Simulation summary

Q: What does PBEsol give for CSi3 in No. 160?
A: The cell volume V (hexagonal axes, Z = 3) is 171.4 Å³.

Q: What does r²SCAN give for Bi2BeK3Cs in No. 160?
A: The unit-cell volume (hexagonal axes, 21 atoms) is 946.6 Å³.

Task: estimate the r²SCAN+rVV10 result for MoSnS4 in No. 8.
Answer: unit-cell volume (12 atoms) 246.4 Å³

Task: estimate the r²SCAN result for LaCaH5 in No. 109.
Answer: cell volume (Z = 4) 333.2 Å³

Q: What does PBEsol give for ZrC2 in No. 191?
A: The unit-cell volume (Z = 1) is 28.18 Å³ and the volume per atom is 9.394 Å³.

Q: What does MACE-MPA-0 (machine-learned potential) give for PtIrNi2Al4 in Pmm2?
A: The cell volume V is 105.3 Å³, the number of atoms in the cell is 8 and the volume per atom is 13.16 Å³.

Q: What does r²SCAN give for ordered LiI0.25Cl0.25Br0.5 in No. 82?
A: The volume of the conventional unit cell is 409.5 Å³ and the number of atoms in the cell is 16.

Q: What does PBEsol give for ZrBi3Na3S8 in No. 166?
A: The unit-cell volume (hexagonal axes) is 1097 Å³ and the number of atoms in the cell is 45.

Q: What does PBEsol give for Cu2Ni in No. 139?
A: The volume of the unit cell (6 atoms) is 65.61 Å³ and the volume per atom is 10.93 Å³.

Q: What does PBEsol give for Al4In8P6Sb3As3 in No. 8?
A: The cell volume V (48 atoms) is 1267 Å³.

Q: What does PBEsol give for Re3ZnN6 in No. 193?
A: The volume of the conventional unit cell (20 atoms) is 221.4 Å³.

Task: estimate the PBEsol result for PdCoOSe in R3m.
Answer: unit cell volume (hexagonal axes, Z = 3) 164.7 Å³

Task: estimate the PBE result for TaNbC2 in Pm.
Answer: cell volume 145.7 Å³, number of formula units Z 3 and volume per atom 12.14 Å³

Q: What does r²SCAN give for alpha-Ti in P63/mmc?
A: The unit cell volume is 34.59 Å³ and the number of atoms in the cell is 2.

Task: estimate the r²SCAN result for MgAl2SiAs4 in Pmn21.
Answer: volume of the unit cell 370.7 Å³ and number of formula units Z 2

Q: What does r²SCAN give for Pt2SrO5 in No. 136?
A: The conventional cell volume (32 atoms) is 399.7 Å³.

Task: estimate the r²SCAN result for MgTe in No. 216.
Answer: volume of the unit cell (8 atoms) 270.3 Å³ and volume per atom 33.79 Å³

Q: What does r²SCAN+rVV10 give for SnCu4O4 in No. 123?
A: The unit-cell volume (Z = 1) is 108.5 Å³.

Q: What does rVV10 give for Tl4SrBaS4 in No. 10?
A: The conventional cell volume is 309.3 Å³, the number of formula units Z is 1 and the volume per atom is 30.93 Å³.

Q: What does r²SCAN+D3(BJ) give for ordered Zr0.5Ti0.5Se1.75S0.25 in No. 8?
A: The unit cell volume (24 atoms) is 560.5 Å³ and the volume per atom is 23.35 Å³.

Task: estimate the MACE-MPA-0 (machine-learned potential) result for wurtzite ZnTe in No. 186.
Answer: unit cell volume 119.7 Å³ and number of atoms in the cell 4

Task: estimate the vdW-DF3-opt2 result for KPb2Cl5 in P21/c (remark: it relaxed far from the starting structure).
Answer: unit-cell volume 862.7 Å³ and number of formula units Z 4

Task: estimate the PBEsol result for Y2InGaO6 in R3.
Answer: conventional cell volume (hexagonal axes, 30 atoms) 381.6 Å³

Task: estimate the r²SCAN+rVV10 result for IrMoO5 in Cmc21.
Answer: volume of the unit cell 319.8 Å³ and number of atoms in the cell 28